DFT results

formula, space group, system, method, remark, result
Al₃Cu₂NiTi₂Hf, "Amm2, #38", -, DFT-r2SCAN, -, second-order elastic constant C44 68.1 GPa; second-order elastic constant C55 123 GPa; second-order elastic constant C66 111 GPa
LuNbO4, I41/a, on the lattice of LuBiO4, DFT-PBEsol, -, calculated E_gap 3.67 eV
cesium lead bromide, "P4/mbm, #127", (001)-plane biaxial strain: +1.2%, DD-RSH-CAM, -, calculated E_gap 3.29 eV
Sc2WC2, C2/c, -, r²SCAN with the coupling to phonons, -, electronic heat capacity coefficient γel (r2SCAN functional) 6.14 mJ/(mol K²)
Sc2MgIn3, Cmmm, -, DFT-r2SCAN, -, electronic DOS at the Fermi energy 0.61 per eV per atom
Y5Ir4Cu, P4/mmm, -, DFT-r2SCAN, -, formation energy per atom -0.75 eV atom⁻¹
quaternary Heusler CoFeMnGe, -, -, DFT-r2SCAN, -, Fe–Ge nearest-neighbor distance 2.46 Å; Mn–Co nearest-neighbor distance 2.46 Å; Mn–Fe nearest-neighbor distance 2.46 Å
AuKH₂Cl₈, "P-1, #2", -, DFT-HSE06, -, calculated E_gap 2.94 eV
AlInO₃, "P6₃/mmc, #194", -, DFT-HSE06, -, calculated min. direct gap 4.44 eV; calculated density 5.83 g cm⁻³; energy relative to competing phases 36 meV per atom
GaY₂Ge, "Amm2, #38", -, DFT-r2SCAN, -, Y 4d projected DOS at the Fermi level (states/eV per Y atom) 0.51; Ga 4s projected DOS at the Fermi level (states/eV per Ga atom) 0.009; Ga 4p projected DOS at the Fermi level (states/eV per Ga atom) 0.19; Ge 4s projected DOS at the Fermi level (states/eV per Ge atom) 0.004; Ge 4p projected DOS at the Fermi level (states/eV per Ge atom) 0.10
ZnMn₄Nb, "F-43m, #216", -, DFT-r2SCAN, -, maximum spin moment within an atomic sphere 2.50 Bohr magnetons; total energy of the lowest non-AM ordering minus that of the lowest AM ordering -66 meV per magnetic atom
Zr₂BaLiF₁₁, "I4/m, #87", T/K = 300, DFT-r2SCAN, -, 3rd-order/2nd-order force ratio in percent for thermal displacements with classical statistics 16; four-phonon share of heat-carrying phonon scattering in per cent 7; percentage contribution of tunneling to thermal conductivity 27
TlNaP₂O₆, "C2/c, #15", -, DFT-HSE06, -, calculated E_gap 5.37 eV
Pr3Pd4Ge4, Immm, (121) surface, DFT-r2SCAN, "on (121), with the saddle 0.30 eV below the gas", r²SCAN barrier height Eb for dissociative chemisorption of gaseous H₂O 0.00 eV
SeI3, C2/m, -, r²SCAN+rVV10, -, mh* along b 0.19 m_e; effective mass of holes at 11° to the c-axis 0.94 m_e; hole mass 11° off the bc-plane normal 7.4 m_e
Ga₆AsP₂Sb₃, "C2/m, #12", -, PBEsol+D3(BJ), doubtful: it includes the strain energy of another functional's geometry, formation energy per atom -0.04 eV atom⁻¹
TiScS, "P4/nmm, #129", -, DFT-r2SCAN, -, "normalized volume derivative of the magnetic moment, (V/M)(dM/dV) 1.35; bulk modulus −V(∂P/∂V) 101 GPa"
ordered CdGe₀.₅Si₀.₅As₂, "I-4, #82", "C replacing As, in the growth environment that most promotes this defect", r²SCAN+rVV10 with HSE06 band edges, -, defect formation energy at the valence band maximum (q = 0) 2.95 eV; defect formation energy at the valence band maximum (q = -1) 2.97 eV
HfTaW4, Cmmm, on the lattice of TiTaW4, DFT-PBEsol, -, "average DOS within approximately ±0.2 eV of the Fermi level 0.548 states/eV per atom; free-carrier plasma energy averaged over all directions 6.615 eV; product of resistivity and electron mean free path, averaged over directions 8.811 10⁻¹⁶ Ω m²"
C₁₄H₁₂N₄PbS₂, "Pc, #7", -, r²SCAN+rVV10, -, m*_DOS (electrons) 5.1 m_e; effective conduction band density of states (300 K) 2.9e+20 cm^-3; energy separation to the next conduction band 0.00 eV; mh* 5.3 m_e; valence-band density-of-states effective mass 4.9 m_e; effective density of states at the valence band edge at 300 K 2.7e+20 cm^-3
Na3Nd2YS6, C2/m, -, DFT-r2SCAN, -, electron band mass 0.56 m_e
Mg2Ga2O3, P-3m1, -, DFT-r2SCAN, -, calculated density 4.67 g cm⁻³; energy relative to competing phases 245 meV per atom; atomisation energy per atom 4.49 eV atom⁻¹; D(EF) 0.13 per eV per atom
NiV₃Sb₅, "P-1, #2", -, r²SCAN+rVV10, -, calculated density 7.29 g cm⁻³; energy relative to competing phases 97 meV per atom; atomisation energy per atom 3.91 eV atom⁻¹; D(EF) 0.37 per eV per atom
W₃KCl₉, "P-31m, #162", -, DFT-HSE06, -, calculated E_gap 1.38 eV
BeLiP, "P4/nmm, #129", -, DD-r²SCANH, -, "DD-r²SCANH direct–fundamental gap difference Eg,dir − Eg 0.47 eV"
PaGa₂NaBr₈, "P2/m, #10", -, r²SCAN+rVV10 shifted to the HSE06 gap, -, refractive index n (λ → ∞) 2.13; high-frequency relative permittivity 4.55; index of refraction at 589 nm 2.38; double refraction at long wavelengths 0.118; double refraction for 589 nm light 0.594; energy at which direct absorption first reaches 1 per micrometre 1.76 eV
C₁₄H₈S₂, "P2₁/c, #14", 8 GPa, r²SCAN+D4, -, electron band mass 1.15 m_e
SnAl₂In, "Fm-3m, #225", -, DFT-PBEsol, without LO-TO splitting, highest-frequency Γ mode without LO–TO splitting 159 cm^-1
FeMgGe₂O₆, "C2/c, #15", -, r²SCAN+U, -, Ge–O nearest-neighbor distance 1.71 Å; Mg–O nearest-neighbor distance 2.02 Å; Fe–O nearest-neighbor distance 2.08 Å
Ga₃Cu₄MgY₂, "P-4m2, #115", -, DFT-r2SCAN, -, mean atomic volume 17.4 A^3/atom
Al₈Fe₄Y, "I4/mmm, #139", -, DFT-r2SCAN, -, average phonon frequency of the Y atoms 153 cm^-1; average phonon frequency of the Fe atoms 217 cm^-1; average phonon frequency of the Al atoms 276 cm^-1
BeZn₃Te₄, "P-43m, #215", "N replacing Te, in the growth environment that most promotes this defect", r²SCAN+rVV10 with HSE06 band edges, -, E_form (EF at midgap) 2.61 eV